MoMnSi (Pnma), double counting: fixed, bands: r2scan, kelvin: 600; r2SCAN+DMFT at 600 K with a fixed double counting; relative DMFT spectral weight of the magnetic ions at the poorer gap edge (taken as 0 for no gap or a gap set by a wide band) 0.00 %